First-principles data

crystal & symmetry & functional & result \\
\hline
Al$_{10}$GaCu$_{3}$O$_{18}$ & P1, no. 1 & r2SCAN & unit-cell volume (Z = 1) 311.4 Å³ \\
Co$_{3}$Fe$_{2}$Mn & Cmmm, no. 65 & PET-OMat-S (machine-learned potential) & unit-cell volume (Z = 2) 139.9 Å³; volume per atom 11.65 Å³ \\
Ga$_{3}$U & Pm$\bar{3}$m, no. 221 & HSE06 & volume of the conventional unit cell (Z = 1) 77.63 Å³; volume per atom 19.41 Å³ \\
ordered Ga$_{0.6}$Al$_{0.4}$P & Imm2, no. 44 & PBEsol & cell volume 405.3 Å³; number of atoms in the cell 20 \\
Sn$_{12}$Ge$_{4}$Si & Fd$\bar{3}$m, no. 227 & r2SCAN & volume of the conventional unit cell 4861 Å³; number of atoms in the cell 136 \\
AgSrO$_{2}$ & C2/m, no. 12 & r²SCANh & cell volume V 245.3 Å³; number of atoms in the cell 16; volume per atom 15.33 Å³ \\
Fe3TeO8 & P2 & r²SCAN+U & volume of the unit cell (12 atoms) 125.0 Å³; volume per atom 10.42 Å³ \\
AlBe$_{2}$Ge$_{2}$N$_{5}$ & P2$_{1}$, no. 4 & r2SCAN & conventional cell volume (Z = 8) 755.2 Å³ \\
V$_{8}$N & P4$_{2}$/mnm, no. 136 & SevenNet-l3i5 (machine-learned potential) & volume of the unit cell (Z = 2) 226.1 Å³; volume per atom 12.56 Å³ \\
Al$_{2}$Ga$_{2}$InSb$_{5}$ & Cm, no. 8 & PET-OMAD-S (machine-learned potential) & volume of the conventional unit cell 597.7 Å³; number of atoms in the cell 20; volume per atom 29.88 Å³ \\
Pd6AlSb & Amm2 & r2SCAN & unit-cell volume 736.7 Å³; number of atoms in the cell 48 \\
ordered Hf$_{0.25}$Ti$_{0.75}$Si$_{2}$ & Amm2, no. 38 & r2SCAN & unit cell volume 353.4 Å³; number of atoms in the cell 24 \\
3R-GaSe & - & r²SCAN+D4 & unit-cell volume (hexagonal axes) 295.8 Å³; number of formula units Z 6 \\
NiIr$_{3}$La$_{2}$P$_{4}$ & P$\bar{4}$m2, no. 115 & PBEsol & conventional cell volume (10 atoms) 164.5 Å³; volume per atom 16.45 Å³ \\
NO$_{3}$Br & P2$_{1}$2$_{1}$2$_{1}$, no. 19 & r²SCAN+rVV10 & unit-cell volume 331.4 Å³; number of atoms in the cell 20; volume per atom 16.57 Å³ \\
B$_{4}$PAs$_{2}$Sb & Pmm2, no. 25 & GFN1-xTB (tight binding) & unit cell volume (Z = 1) 108.0 Å³ \\